DFT results

Sr2Pb2Cu3CmO8 in P2/m | DFT (r2SCAN) | conventional cell volume (16 atoms): 233.4 Å³
SiGeN2O in Cc | DFT (PBE) | unit cell volume (Z = 4): 263.5 Å³
Mg2ScPd3 in P4/mmm | AM05 | cell volume V: 97.70 Å³ | number of formula units Z: 1 | volume per atom: 16.28 Å³
Sr4ZrPb3O12 in P-1 | CHGNet 0.3.0 (machine-learned potential) | unit-cell volume: 302.0 Å³ | number of formula units Z: 1 | volume per atom: 15.10 Å³
Ti2AgIn in P4mm | DFT-LDA | volume of the unit cell (4 atoms): 68.14 Å³ | volume per atom: 17.04 Å³
Ca2Pd3Al in R-3m | hybrid DFT (HSE06) | conventional cell volume (hexagonal axes, 18 atoms): 343.8 Å³
Sc2ZrAs2Se2 in P21/m | r²SCAN+rVV10 | conventional cell volume: 317.7 Å³ | number of atoms in the cell: 14
Nb3PdAu in I4mm | DFT (r2SCAN) | unit-cell volume: 172.2 Å³ | number of atoms in the cell: 10 | volume per atom: 17.22 Å³
chalcopyrite CuAlSe2 | DFT (r2SCAN) | unit-cell volume (Z = 4): 345.8 Å³ | volume per atom: 21.61 Å³
NaCdP in P63/mmc | hybrid DFT (HSE06) | volume of the conventional unit cell: 137.1 Å³ | number of atoms in the cell: 6
Rh2Sn3Ge in Fmm2 | DFT (PBEsol) | volume of the conventional unit cell (24 atoms): 442.6 Å³
Ni2AgTe4 in Fd-3m | PET-OMat-S (machine-learned potential) | conventional cell volume: 1379 Å³ | number of formula units Z: 8 | volume per atom: 24.63 Å³
Pt6Al8Si in R-3 | hybrid DFT (HSE06) | unit-cell volume (hexagonal axes, 45 atoms): 709.3 Å³
Ca8Cr3RhV4O24 in P-1 | r²SCAN+U | volume of the conventional unit cell: 429.2 Å³ | number of formula units Z: 1
Ni3Bi in I4/mmm | DFT (PBEsol) | cell volume: 107.0 Å³ | number of atoms in the cell: 8 | volume per atom: 13.38 Å³
Cd3BeS3Se in R3m | DFT (r2SCAN) | cell volume V (hexagonal axes): 551.7 Å³ | number of atoms in the cell: 24 | volume per atom: 22.99 Å³